Calculations on cubic CdMg<sub>3</sub>F<sub>8</sub> (space group Pm-3m, No. 221) with PBE+D3 yield a unit cell volume of 135.7 Å³ and a number of formula units Z of 1.
Calculations on rhombohedral Cr<sub>6</sub>V<sub>7</sub> (space group R-3m, No. 166) with DFT-PBEsol yield a unit cell volume (hexagonal axes, 39 atoms) of 485.8 Å³.
With DFT (r2SCAN), we obtain for Ag2Cu2TeO6 (space group C2/m) a unit cell volume of 301.6 Å³, a number of atoms in the cell of 22 and a volume per atom of 13.71 Å³.
Calculations on trigonal Al<sub>3</sub>As<sub>2</sub>Sb (space group P3m1, No. 156) with PET-MAD-S 1.6 (machine-learned potential) yield a unit cell volume (Z = 1) of 150.2 Å³.
Calculations on monoclinic Cu<sub>4</sub>YLu<sub>5</sub> (space group Cm, No. 8) with DFT (r2SCAN) yield a unit cell volume of 441.6 Å³ and a number of atoms in the cell of 20.
Calculations on rhombohedral Sn<sub>5</sub>SSe<sub>3</sub>Te (space group R3m, No. 160) with DFT (r2SCAN) yield a unit cell volume (hexagonal axes) of 846.8 Å³ and a number of formula units Z of 3.
With DFT (r2SCAN), we obtain for Cd3S2Se (space group P3m1) a unit cell volume (6 atoms) of 159.0 Å³.
With DFT (r2SCAN), we obtain for monoclinic PbAg<sub>2</sub>Br<sub>4</sub> (space group C2/m, No. 12) a unit cell volume (14 atoms) of 415.0 Å³.